Simulation summary

CuAuAgIn2 in #156 | MACE-MPA-0 (machine-learned potential) | volume of the conventional unit cell 102.0 Å³ | number of atoms in the cell 5
Sc5Pd4Si6 in #71 | DFT-r2SCAN | unit-cell volume (30 atoms) 498.0 Å³ | volume per atom 16.60 Å³
Cu3TiO4 in #12 | r2SCAN+U | conventional cell volume 189.8 Å³ | number of atoms in the cell 16
α-B6O | r2SCAN+rVV10 | unit cell volume (hexagonal axes) 306.6 Å³ | number of formula units Z 6
ScGaN2 in R-3m | DFT-PBEsol | unit cell volume (hexagonal axes) 123.6 Å³ | number of formula units Z 3
Rb2Al2Se3S in #5 | HSEsol | volume of the unit cell 911.4 Å³ | number of formula units Z 4
PbMgS2 in #122 | DFT-HSE06 | unit cell volume 454.4 Å³ | number of formula units Z 4 | volume per atom 28.40 Å³
Ag2Se in #225 | PBE+D3(BJ) | cell volume (12 atoms) 253.2 Å³